Simulation summary

Calculations on SrGeOS [Pbcm, orthorhombic] with r²SCAN yield an elastic constant (C44) of 39.2 GPa, an elastic constant (C55) of 14.3 GPa and an elastic constant (C66) of 13.9 GPa.

Calculations on RbAlBP2O8(OH) [P21/c, monoclinic] with r²SCAN yield an elastic constant (C46) of 23.6 GPa.

Calculations on N vacancy in Li3BN2 [P21/c] (site 4e at 0.49 0.2 0.13, in the growth that favours it most) with r2SCAN with HSE06 band edges (remark: further charges may be stable) yield a formation energy with Fermi level in mid gap of 0.72 eV.

Calculations on CsCmGeS4 [P212121, orthorhombic] with r2SCAN+rVV10 yield a net moment of 0.00 μB per formula unit.

Calculations on Ba2CaCr2F14 [P2/c, monoclinic] with r2SCAN+U yield an electrons per atom (filled shells, Ba 5p) of 5.9, a band centre from the valence band top (filled shells, Ba 5p) of -9.52 eV, an electrons per atom (filled shells, Cr 3d) of 3.7, a band centre from the valence band top (filled shells, Cr 3d) of -3.42 eV, an electrons per atom (filled shells, F 2p) of 5.6 and a band centre from the valence band top (filled shells, F 2p) of -2.84 eV.

With r2SCAN+rVV10, we obtain for CsCl-type thallium monochloride an electrons per atom (filled shells, Tl 6s) of 1.9, a band centre from the valence band top (filled shells, Tl 6s) of -3.57 eV, an electrons per atom (filled shells, Tl 6p) of 0.8, an electrons per atom (filled shells, Cl 3p) of 5.4 and a band centre from the valence band top (filled shells, Cl 3p) of -1.95 eV.

With r2SCAN+U, we obtain for V3Si2O8 [Pc, monoclinic] a calculated band gap of 0.60 eV.

Calculations on YZnGa [P63/mmc, hexagonal] with r²SCAN yield a percent change of axes for 1 percent of volume (a) of 0.22 and a percent change of axes for 1 percent of volume (c) of 0.55.

Calculations on F-43m CuBr(110) on P63/mmc MoSe2(0001) with r2SCAN+rVV10 yield a work of separation of 0.157 J/m², a shortest distance across of 2.43 Å and an interface dipole of 0.408 eV.

With r2SCAN+rVV10, we obtain for Cd3In4Cl10 [I4/mmm, tetragonal] an energy above hull of 61 meV/atom, a cohesive energy of 2.81 eV/atom and a density of 4.03 g/cm³.

Calculations on Ba4FeTaO8 [Cmmm, orthorhombic] with r2SCAN+U yield a sizes of spin moments (with spin-orbit coupling, Fe) of 4.00 μB.

Calculations on Pd4Al3 [R-3, rhombohedral] with r²SCAN yield a width of hyperbolic range of 0.00 eV and a mean interband ε2 from 800 to 2500 nm of 22.

With r2SCAN+rVV10, we obtain for Mg2HgZnSe4 [I-42m, tetragonal] an energy above hull of 29 meV/atom, a cohesive energy of 3.09 eV/atom, a density of 5.09 g/cm³ and a formation energy with spin-orbit coupling of -0.980 eV/atom.

Calculations on Dy3Cu2Ga3 [Cmcm, orthorhombic] with r²SCAN yield an energy of formation of -0.61 eV per atom.

Calculations on Pb4Sn4Se2Te3S3 [Pm] with sX-LDA yield a median energy of the optical transitions of 1.846 eV.

Calculations on SmGdV2O8 [I-4m2, tetragonal] with r²SCAN yield a net moment without the 4f moments of Sm of 7 μB per formula unit and a magnetisation without the 4f moments of Sm of 0.49 T.

With HSE, we obtain for CsNa2Tl3Cl6 [C2/m, monoclinic] a calculated least direct gap of 4.18 eV, a calculated band gap with spin-orbit coupling of 3.96 eV and a calculated least direct gap with spin-orbit coupling of 3.99 eV.

Calculations on HfIrSn [F-43m] with Meep, on r2SCAN yield a contrast of the mask's dense lines of 93.3 % and a mask's difference in best focus between two pitches of 6.5 nm.

Calculations on Ba3Zn3Al [C2/m, monoclinic] with r²SCAN yield a states at the Fermi level per eV per atom of its element (Ba 5d) of 0.95, a states at the Fermi level per eV per atom of its element (Zn 3d) of 0.008 and a states at the Fermi level per eV per atom of its element (Al 3p) of 0.97.

With HSE06 + SOC, we obtain for electron transport in sodium hexafluoroplatinate(IV) [P321, trigonal] (remark: The electrons are so heavy that they may hop rather than move in bands, which the calculation assumes) a Seebeck coefficient at 900 K (doping 1e+18 per cm³) of -882 μV/K, a Seebeck coefficient at 900 K (doping 1e+19 per cm³) of -684 μV/K, a Seebeck coefficient at 900 K (doping 1e+20 per cm³) of -485 μV/K and a Seebeck coefficient at 900 K (doping 1e+21 per cm³) of -284 μV/K.

With r²SCAN, we obtain for YbH2 [Fm-3m] a daylight through a 10 nm film of 87 % and a mean interband ε2 from 800 to 2500 nm of 9.9.

Calculations on Pb replacing Ge in Cu2CdGeSe2Te2 [C2, monoclinic] (1 out of 4) with HSE yield a calculated gap between filled and empty levels of 0.447 eV.

Calculations on C6H10N2O4 [Ibam, orthorhombic] (pressure: 3 GPa) with HSE06+D3(BJ) (remark: without LO-TO splitting) yield a top optical phonon of 3294 cm⁻¹.

Calculations on Sr2AgZn3Si4 [P-4m2, tetragonal] with r²SCAN yield a volume of 19.4 Å³ per atom.

Calculations on Y3PdZn2 [P-3m1, trigonal] with OFR2 yield a density of states within about 0.2 eV of the Fermi level of 0.545 states/eV per atom.

With r²SCAN, we obtain for Cs4K2SbP [P-6m2] (+2% uniaxial strain along [0001]) a volume of 47.2 Å³ per atom.

With r²SCAN, we obtain for Ba3Pt7Sn2 [R-3m] a nearest neighbours (Pt–Sn) of 2.66 Å, a nearest neighbours (Pt–Pt) of 2.82 Å, a nearest neighbours (Ba–Pt) of 3.37 Å and a nearest neighbours (Ba–Sn) of 3.39 Å.

With LDA, we obtain for As2SSe2 [R-3m, rhombohedral] (ε_biax = +3% in the (0001) plane, all other strains zero) a lowest optical phonon at the zone centre (negative if imaginary) of 60.27 cm⁻¹.

Calculations on Li3Sb (111) covered by Al (110), lattice match 2 with r2SCAN+rVV10 (remark: this method failed a lab check: work of separation) yield a work of separation of 0.813 J/m².

With rigid-ion Morse (force field), we obtain for BaZrSi2O7 [C2, monoclinic] a lowest optical phonon at the zone centre (negative if imaginary) of 38.58 cm⁻¹.

With GGA-PBEsol, we obtain for V2GaSi [P63/mmc, hexagonal] an elastic constant C33 of 191.5 GPa, an elastic constant C44 of 133.4 GPa, a Poisson's ratio (Hill average) of 0.325, a longitudinal speed of sound in a polycrystal of 6.080 km/s, a transverse speed of sound in a polycrystal of 3.095 km/s and an elastic Debye temperature of 421.7 K.

With BEEF-vdW, we obtain for alpha-elemental tin a bulk modulus of 33 GPa. Experimentally, it has a bulk modulus of 42.6 GPa (α (diamond cubic)).